First-principles data

| compound | space group | functional | C adsorption energy (RPBE) [eV] | RPBE adsorption energy of CH₃ [eV] | difference in adsorption energy (C minus CH₃) calculated with the RPBE functional [eV] |
|---|---|---|---|---|---|
| ScPd₃Zn₂ | Cmmm | RPBE | 3.271 | 1.10 | 2.17 |